Computed values

Formula & Space group & Theory & Remark & Result & expt. \\
\hline
ZrRuCuZn & Pmmm & r2SCAN meta-GGA & - & volumetric mass density 8.863 g/cc; average nearest-neighbor distance ⟨d$_{NN}$⟩ 2.654 Å; lattice constant a 3.627 Å; length of lattice vector b 3.874 Å; c-axis length 4.283 Å; average nearest-neighbor distance at the 14-coordinate Cu site 2.903 Å & - \\
titanyl nitrate & P$\bar{3}$ & r²SCAN+rVV10 & - & volumetric mass density 3.02 g/cc; signed distance to the hull of all other phases (positive above) 277 meV atom⁻¹; cohesive energy 4.36 eV/atom & - \\
Cr3TeSe2 & Cmcm & r²SCAN+rVV10 & - & volumetric mass density 5.98 g/cc; cohesive energy 3.75 eV/atom; D(E$_F$) 0.344 per eV per atom & - \\
glassy Ga$_{12}$Ge$_{11}$Se$_{77}$ & - & a learned potential & - & specific mass 4.204 g/cc; atom density 32.810 atoms/nm³; average coordination number 2.522 & - \\
In$_2$Cs$_2$TeS$_3$ & C2/c & r²SCAN+rVV10 & - & volumetric mass density 4.37 g/cc; signed distance to the hull of all other phases (positive above) 41 meV atom⁻¹; cohesive energy 3.42 eV/atom & - \\
glassy 50Al$_2$O$_3$·50B$_2$O$_3$ & - & r²SCAN+rVV10 & a learned potential made the glass & specific mass 2.55 g/cc & - \\
PtPd$_3$La$_2$P$_4$ & P$\bar{4}$m2 & r2SCAN meta-GGA & - & volumetric mass density 8.44 g/cc & - \\
glassy Ge$_{25}$Sb$_5$Te$_{53}$S$_{17}$ & - & r²SCAN+rVV10 & a learned potential made the glass & specific mass 4.94 g/cc & - \\
Co$_8$Nb$_5$Ti$_3$Li$_3$Si$_8$ & Amm2 & r2SCAN meta-GGA & - & volumetric mass density 6.13 g/cc; signed distance to the hull of all other phases (positive above) 46 meV atom⁻¹; cohesive energy 5.27 eV/atom & - \\
FeScGaIrO6 & P31m & r2SCAN meta-GGA & - & volumetric mass density 6.97 g/cc; signed distance to the hull of all other phases (positive above) 104 meV atom⁻¹; cohesive energy 5.59 eV/atom & - \\
CoGaGeO5 & P2/m & r²SCAN+U & - & volumetric mass density 5.85 g/cc; signed distance to the hull of all other phases (positive above) 39 meV atom⁻¹ & - \\
Pt$_2$NiCo$_2$Fe & Cmmm & r2SCAN meta-GGA & - & volumetric mass density 13.57 g/cc; signed distance to the hull of all other phases (positive above) 52 meV atom⁻¹; cohesive energy 5.19 eV/atom; D(E$_F$) 0.67 per eV per atom & - \\
glassy 50.3SnO$_2$·42.8ZnO·7In$_2$O$_3$ & - & r²SCAN+rVV10 & a learned potential made the glass & specific mass 6.28 g/cc & - \\
magnesium bromide & P$\bar{3}$m1 & r²SCAN+rVV10 & - & volumetric mass density 3.85 g/cc; cohesive energy 3.30 eV/atom & density = 3.72 g/cm³ (given as specific gravity), cohesive energy = 222.9 kcal/mol \\
Sr$_3$B$_2$S$_6$ & C2/c & r²SCAN+rVV10 & - & volumetric mass density 3.13 g/cc; signed distance to the hull of all other phases (positive above) -11 meV atom⁻¹; cohesive energy 4.96 eV/atom & - \\
amorphous Si54Mg26Ti20 oxide & - & r²SCAN+rVV10 & a learned potential made the glass & specific mass 2.83 g/cc & - \\
Ge$_2$Se$_3$ & C2 & r²SCAN+rVV10 & - & volumetric mass density 4.55 g/cc; cohesive energy 3.49 eV/atom & - \\
melt-quenched amorphous Co$_{78}$B$_{22}$ & - & r2SCAN meta-GGA & a learned potential made the glass & gravimetric density 8.320 g/cc; average coordination number 12.225; mean bond distance 2.394 Å; energy of formation 0.029 eV/atom & - \\
Cu$_3$Hf$_2$ & P4/nmm & DFT (PBEsol) & - & volumetric mass density 11.80 g/cc; average nearest-neighbor distance ⟨d$_{NN}$⟩ 2.648 Å; lattice constant a 3.242 Å; c-axis length 14.65 Å; avg. distance from Hf to its 10 NNs 2.821 Å & - \\
GaAgCa$_2$ & P4/mmm & r2SCAN meta-GGA & - & volumetric mass density 4.348 g/cc; average nearest-neighbor distance ⟨d$_{NN}$⟩ 3.174 Å; lattice constant a 5.219 Å; c-axis length 3.614 Å; average nearest-neighbor distance at the 8-coordinate Ga site 3.174 Å & - \\
Mn2Co4B3 & Pmma & r2SCAN meta-GGA & - & volumetric mass density 7.62 g/cc; signed distance to the hull of all other phases (positive above) 50 meV atom⁻¹; cohesive energy 5.15 eV/atom; D(E$_F$) 0.54 per eV per atom & - \\
YPd4Ga3 & P63/mmc & r2SCAN meta-GGA & - & volumetric mass density 9.08 g/cc; signed distance to the hull of all other phases (positive above) 39 meV atom⁻¹; cohesive energy 4.40 eV/atom; D(E$_F$) 0.45 per eV per atom & - \\
glassy Zr$_{18.18}$Al$_{18.18}$O$_{63.64}$ & - & r²SCAN+rVV10 & a learned potential made the glass & mass per unit volume 4.60 g/cc & - \\
Bi$_{12}$Rh$_3$Fe & R$\bar{3}$ & DFT-LDA & - & volumetric mass density 11.13 g/cc; D(E$_F$) 0.57 per eV per atom & - \\